Simulation summary

Formula & Symmetry & Functional & Result \\
\hline
BaMg$_3$TiN$_4$ & P$\bar{1}$, No. 2 & r2SCAN & conventional cell volume 252.4 Å³; number of atoms in the cell 18 \\
FeWN$_2$ & P6$_3$/mmc, No. 194 & r2SCAN+rVV10 & conventional cell volume (8 atoms) 77.76 Å³ \\